Simulation summary

At the AM05 level, NiTa2O6 (P42/mnm) shows a unit cell volume (18 atoms) of 201.8 Å³.